Simulation summary

Q: What does r²SCAN give for thallium gallium fluoride (Tl3GaF6) (space group Fm-3m, #225) (remark: without LO-TO splitting)?
A: The highest-frequency Γ mode without LO–TO splitting is 547 cm-1.

Task: estimate the r²SCAN result for rubidium bismuth oxide (Rb2BiO3) (space group Cm, #8).
Answer: formation energy -1.4 eV atom⁻¹

Q: What does PBE give for yttrium platinum silicide (YPtSi) (space group P63/mmc, #194)?
A: The crystallographic density Dx is 8.58 g/cm3, the E_hull (compound itself excluded from the hull) is 53 meV per atom, the cohesive energy (E_coh) is 5.92 eV atom⁻¹ and the total DOS at the Fermi energy is 0.85 per eV per atom.

Q: What does PBEsol give for Cs2ClF (space group P4/mmm, #123)?
A: The GH is 7.89 GPa, the VRH Young's modulus is 20.58 GPa, the highest Gamma-point phonon wavenumber of the calculated cell is 149.6 cm-1, the Poisson's ratio from the Hill-averaged bulk and shear moduli is 0.303, the polycrystalline longitudinal sound velocity is 2.720 km s⁻¹ and the polycrystalline shear wave velocity is 1.445 km s⁻¹.